Calculated properties

1. N2S4O2 (space group P-1): a model fitted to full electron-phonon transport (PBEsol, on bands fitted to HSE06's) optimal orientation-averaged p-type S²σ from a model fitted to full e-ph matrix elements 0.6 μW/(cm K²)